[spin-polarised G0W0@HSE06 (with r²SCAN+U's spin-orbit coupling added)] huebnerite manganese tungstate, start: HSE06: G0W0(HSE06) quasiparticle gap including SOC = 3.83 eV, exchange splitting of the conduction band minimum from G0W0 on top of HSE06 including spin-orbit coupling = 0.00 eV, onset of unoccupied d states measured from E_C (G0W0+SOC, HSE06 starting point) = 0.00 eV